Calculated properties

1. Fe4P12Sm in No. 204: r2SCAN meta-GGA (remark: metallic, and in good metals electrons carry most of the heat) bulk over shear modulus 1.29, longitudinal sound speed 8.00 km/s, transverse sound speed 4.94 km/s, mean sound speed 5.45 km/s, Debye temperature 677 K, minimum lattice thermal conductivity 1.7 W/(m K)